DFT (PBEsol) gives MoRhP (P-62m) a volume of the unit cell of 120.4 Å³, a number of formula units Z of 3 and a volume per atom of 13.38 Å³.

DFT (r2SCAN) predicts that Al8InNa6Rb17F48 (Immm, #71) has a volume of the unit cell (160 atoms) of 2395 Å³.

r2SCAN+D3(BJ) gives ScTeI (Pmmn, #59) a volume of the unit cell of 202.2 Å³ and a number of formula units Z of 2.

DFT (r2SCAN) predicts that Al11AgO17 (Ama2, #40) has a volume of the unit cell of 1225 Å³ and a number of formula units Z of 4.